DFT results

With HSE06 with spin-orbit coupling, we obtain for Sr3Hf2O7 in Cmc21 a HSE06+SOC band gap of 5.78 eV, a HSE06 spin-splitting energy ΔE at the VBM of 33 meV, a HSE06 Rashba coefficient α<sub>R</sub> at the VBM of 0.33 eV Å, a HSE06 share of the spin texture along one axis near the VBM of 98 %, an overall uniaxial spin fraction at the valence band maximum in HSE06 of 92 % and a HSE06 spin-splitting energy ΔE at the CBM of 46 meV.